First-principles data

[PBEsol] La3YO6 (Cm): static dielectric constant κ = 25.3
[r2SCAN and r2SCAN+rVV10] Al2Te2Se (Imm2): static dielectric constant κ = 8.9
[PBEsol] Sr3STe2 (C2/m): static dielectric constant κ = 12.0
[PBEsol] Hf2TiGeO8 (C222), on the lattice of Hf2SnGeO8 (remark: doubtful: two programs disagree under PBEsol): static dielectric constant κ = 86.7
[PBEsol] ordered CaMg0.5Hg1.5O3 (C2/m): static dielectric constant κ = 8.2
[r2SCAN] Ga4V2O11 (P213): static dielectric constant κ = 7.9
[r2SCAN+U and HSE06] InAlCrF6 (C2): static dielectric constant κ = 10.8
[r2SCAN+U and HSE06] Ni2GeF8 (C2/m): static dielectric constant κ = 5.5
[r2SCAN and r2SCAN+rVV10] Y2SnS4 (C2/m): static dielectric constant κ = 42.6
[PBEsol] Sc2ZnSiO6 (R3): static dielectric constant κ = 18.3
[r2SCAN and r2SCAN+rVV10] PtSnSe4 (C2/m): static dielectric constant κ = 16.5
[r2SCAN and r2SCAN+rVV10] yttrium(III) chloride (C2/m): static dielectric constant κ = 5.4
[r2SCAN and r2SCAN+rVV10] KSmS2 (R-3m): static dielectric constant κ = 11.7
[r2SCAN+U and HSE06] spinel CoFe2O4 (Fd-3m): static dielectric constant κ = 15.7 [measured: static permittivity = 10 (spinel, polycrystal, 293 K, real part at 4.55 GHz)]
[PBEsol] CsNa2BiSe4 (I-42m) (remark: doubtful): static dielectric constant κ = 10.0
[r2SCAN] Ag2ZnIn2S5 (Cm): static dielectric constant κ = 9.7